DFT results

| Formula | Method | TD-DFT optical penetration depth δ$_{p}$ at λ = 30.4 nm [nm] | TD-DFT optical penetration depth δ$_{p}$ at λ = 58.4 nm [nm] | Reflectivity at 30.4 nm (TDDFT) [%] | Reflectivity at 58.4 nm (TDDFT) [%] | Attenuation length at λ = 30.4 nm normalized to its value at λ = 58.4 nm |
|---|---|---|---|---|---|---|
| cubic perovskite CsGeCl$_{3}$ | r2SCAN meta-GGA | 138.7 | 10.9 | 0.35 | 11.4 | 12.8 |